Simulation summary

r2SCAN gives Lu4S5 (lutetium sulfide) [I4/m, no. 87] an E_f of -2.25 eV/atom.
PBEsol predicts that Pb6S5Se [P-3m1, no. 164] has an E_f of -0.55 eV/atom.